With r2SCAN meta-GGA, we obtain for tetragonal BiCa$_4$ClS$_2$ (space group I4/mmm, #139) a bulk elastic modulus of 46 GPa.

With r2SCAN meta-GGA, we obtain for Ta5Si3B (space group P63/mcm) a bulk elastic modulus of 235 GPa.

With DFT (PBEsol), we obtain for paramelaconite (Cu$_4$O$_3$) a bulk elastic modulus of 138 GPa.

Calculations on cubic TiW$_3$ (space group Fm$\bar{3}$m, #225) with r2SCAN meta-GGA yield a bulk elastic modulus of 262 GPa.

With r2SCAN meta-GGA, we obtain for FeRh2Ir (space group I4/mmm) a bulk elastic modulus of 267 GPa.

With PET-OMat-S (machine-learned potential), we obtain for tetragonal Co$_4$In$_3$Zn (space group P4/mmm, #123) a bulk elastic modulus of 131 GPa.

Calculations on rhombohedral ordered PbS$_{0.2}$Se$_{0.4}$Te$_{0.4}$ (space group R3m, #160) with MACE-MPA-0 (machine-learned potential) yield a bulk elastic modulus of 42 GPa.

Calculations on monoclinic Co$_2$O$_5$V (space group C2/m, #12) with r2SCAN+U yield a bulk elastic modulus of 77 GPa.